When HfNbGe2 (Imm2) is calculated with PBEsol+DMFT, the electronic heat capacity coefficient γ is 9.412 mJ/(mol K²). When LaSc2S3 (P-3m1, trigonal) is calculated with r²SCAN, the energy above hull is 40 meV/atom, the cohesive energy is 5.66 eV/atom, the states at Fermi level is 0.55 per eV per atom, the unenhanced Sommerfeld coefficient is 7.74 mJ/(mol K²) and the density is 4.48 g/cm³. When Mg2Sc6C (Fm-3m, cubic) is calculated with r²SCAN, the lowest optical phonon at the zone centre (negative if imaginary) is 55.45 cm⁻¹, the mean linear thermal expansion coefficient at 300 K is 9.120 10⁻⁶/K, the mean Grüneisen parameter at 300 K is 0.984, the heat capacity at constant pressure at 300 K is 210.24 J/(mol K) and the entropy at 298.15 K is 252.09 J/(mol K). We ran r²SCAN on Ba4Pt3Ga (Pmm2, orthorhombic) and found that its energy above hull is 78 meV/atom, its cohesive energy is 4.27 eV/atom, its states at Fermi level is 0.49 per eV per atom, its unenhanced Sommerfeld coefficient is 9.28 mJ/(mol K²), its density is 7.98 g/cm³ and its formation energy with spin-orbit coupling is -0.719 eV/atom. When Sc2MoO6 (P42/mnm, tetragonal) is calculated with PBEsol, harmonic, the ratio of the lowest phonon gap's upper edge to its lower (1 if there is no gap) by PBEsol is 1.02, the zero-point energy by PBEsol is 67.8 meV per atom and the vibrational entropy at 298 K by PBEsol is 162.9 J/(mol K). When TiMn3P2 (C2/m, monoclinic) is calculated with r²SCAN, the energy above hull is 165 meV/atom, the cohesive energy is 4.17 eV/atom, the states at Fermi level is 0.44 per eV per atom, the unenhanced Sommerfeld coefficient is 6.18 mJ/(mol K²) and the density is 5.88 g/cm³. We ran PET-MAD, harmonic, on a structure that the potential relaxed and DFT didn't on Cu5AlO4 (P-3m1, trigonal) and found that its ratio of the lowest phonon gap's upper edge to its lower (1 if there is no gap) by a learned potential is 1.11, its zero-point energy by a learned potential is 59.5 meV per atom and its vibrational entropy at 298 K by a learned potential is 250 J/(mol K). We ran PBEsol+DMFT on Ni2B (P63/mmc, hexagonal) and found that its electronic heat capacity coefficient γ is 5.175 mJ/(mol K²). When Na8SnSb4 (Fd-3m, cubic) is calculated with r2SCAN+rVV10, the vibrational entropy (50 K) is 82 J/(mol K), the vibrational entropy (100 K) is 221 J/(mol K), the vibrational entropy (200 K) is 416 J/(mol K), the vibrational entropy (298 K) is 540 J/(mol K), the vibrational entropy (600 K) is 763 J/(mol K) and the vibrational entropy (1000 K) is 927 J/(mol K). When Sc3Rh2Si3 (Cmcm) is calculated with r2SCAN, harmonic, at constant volume, the harmonic heat capacity at 298 K by r2SCAN is 178.4 J/(mol K). When Ba6Mg7 (R-3m) is calculated with r²SCAN, the energy above hull is 56 meV/atom, the cohesive energy is 1.88 eV/atom, the states at Fermi level is 0.93 per eV per atom, the unenhanced Sommerfeld coefficient is 28.5 mJ/(mol K²) and the density is 3.25 g/cm³. When FePdTe4 (P2/m, monoclinic) is calculated with r2SCAN+rVV10, the energy above hull is 42 meV/atom, the cohesive energy is 3.41 eV/atom, the states at Fermi level is 0.59 per eV per atom, the unenhanced Sommerfeld coefficient is 8.34 mJ/(mol K²), the density is 7.58 g/cm³ and the formation energy with spin-orbit coupling is -0.182 eV/atom. When Co2VSiGe (Cmcm, orthorhombic) is calculated with PBEsol+DMFT, the electronic heat capacity coefficient γ is 29.895 mJ/(mol K²). When TiAl3-type NbGa3 is calculated with r²SCAN, the energy above hull is 0.0 meV/atom, the cohesive energy is 4.08 eV/atom, the states at Fermi level is 0.15 per eV per atom, the unenhanced Sommerfeld coefficient is 1.40 mJ/(mol K²) and the density is 8.00 g/cm³. When orthorhombic Ni3(AsO4)2 is calculated with r2SCAN+U, the isochoric heat capacity (50 K) is 23 J/(mol K), the isochoric heat capacity (100 K) is 86 J/(mol K), the isochoric heat capacity (200 K) is 182 J/(mol K), the isochoric heat capacity (298 K) is 235 J/(mol K), the isochoric heat capacity (600 K) is 295 J/(mol K) and the isochoric heat capacity (1000 K) is 313 J/(mol K). Experiment gives Ni3(AsO4)2 (phase not stated) a heat capacity of 265.4 J/(mol K) (298.15 K). We ran r2SCAN, quasi-harmonic to first order, at constant pressure, with the electrons' part, if any on V4Mn3Al (R3m, rhombohedral) and found that its heat capacity at constant pressure at 300 K by r2SCAN is 186.4 J/(mol K). We ran PBEsol+DMFT on Ni3P2 (P-4m2, tetragonal) (uniaxial ε_[100] = +3%, ε_⊥ = 0) and found that its electronic heat capacity coefficient γ is 10.100 mJ/(mol K²). When ScHfGe2 (Amm2, orthorhombic) is calculated with r²SCAN, the energy above hull is 6 meV/atom, the cohesive energy is 5.32 eV/atom, the states at Fermi level is 0.34 per eV per atom, the unenhanced Sommerfeld coefficient is 3.16 mJ/(mol K²), the density is 8.26 g/cm³ and the formation energy with spin-orbit coupling is -0.786 eV/atom. We ran r²SCAN on WPd4 (I4/m, tetragonal) and found that its energy above hull is 25 meV/atom, its cohesive energy is 4.94 eV/atom, its states at Fermi level is 0.77 per eV per atom, its unenhanced Sommerfeld coefficient is 9.10 mJ/(mol K²), its density is 13.67 g/cm³ and its formation energy with spin-orbit coupling is -0.066 eV/atom. We ran r2SCAN+rVV10 on Ba3TaAs4 (Pnma, orthorhombic) and found that its energy above hull is 15 meV/atom, its cohesive energy is 4.55 eV/atom, its states at Fermi level is 0.13 per eV per atom, its unenhanced Sommerfeld coefficient is 2.48 mJ/(mol K²), its density is 5.94 g/cm³ and its formation energy with spin-orbit coupling is -1.142 eV/atom. When CaAgAs (P-62m) is calculated with r²SCAN, the isochoric heat capacity (50 K) is 29.1 J/(mol K), the isochoric heat capacity (100 K) is 54.6 J/(mol K), the isochoric heat capacity (200 K) is 68.7 J/(mol K), the isochoric heat capacity (298 K) is 72.0 J/(mol K), the isochoric heat capacity (600 K) is 74.1 J/(mol K) and the isochoric heat capacity (1000 K) is 74.7 J/(mol K). When Ca2CuAlO5 (Ima2, orthorhombic) is calculated with r²SCAN, the energy above hull is 45 meV/atom, the cohesive energy is 5.42 eV/atom, the states at Fermi level is 0.03 per eV per atom, the unenhanced Sommerfeld coefficient is 0.72 mJ/(mol K²) and the density is 3.98 g/cm³. When Sc3GaO (Pm-3m, cubic) is calculated with r2SCAN, harmonic, at constant volume, the harmonic heat capacity at 298 K by r2SCAN is 109.5 J/(mol K). We ran r²SCAN on NaBaZrF7 (Pnma) and found that its vibrational entropy (50 K) is 23 J/(mol K), its vibrational entropy (100 K) is 78 J/(mol K), its vibrational entropy (200 K) is 183 J/(mol K), its vibrational entropy (298 K) is 263 J/(mol K), its vibrational entropy (600 K) is 424 J/(mol K) and its vibrational entropy (1000 K) is 549 J/(mol K).